{"compound": "S8O", "space_group": "No. 29", "method": "r²SCAN+rVV10", "cell volume [Å³]": 834.8, "number of atoms in the cell": 36, "volume per atom [Å³]": 23.19}
{"compound": "PrPdSn", "space_group": "No. 189", "method": "DFT-r2SCAN", "cell volume (Z = 3) [Å³]": 211.0}
{"compound": "Ni6PSn2", "space_group": "P-62m", "method": "MACE-MPA-0 (machine-learned potential)", "cell volume (9 atoms) [Å³]": 120.2}
{"compound": "Ga3Al2Sb5", "space_group": "Imm2", "method": "DFT-PBEsol", "cell volume [Å³]": 577.6, "number of atoms in the cell": 20, "volume per atom [Å³]": 28.88}
{"compound": "CaRhH7", "space_group": "Imm2", "method": "DFT-r2SCAN", "cell volume [Å³]": 179.1, "number of atoms in the cell": 18}
{"compound": "stannite-type CuZn2InSe4", "method": "r²SCANh", "cell volume [Å³]": 377.3, "number of atoms in the cell": 16, "volume per atom [Å³]": 23.58}
{"compound": "Rb2AuBr", "space_group": "No. 160", "method": "DFT-r2SCAN", "cell volume (hexagonal axes, Z = 3) [Å³]": 501.8, "volume per atom [Å³]": 41.82}
{"compound": "Sn3CdO4", "space_group": "No. 99", "method": "PBE+D3(BJ)", "cell volume [Å³]": 135.0, "number of atoms in the cell": 8}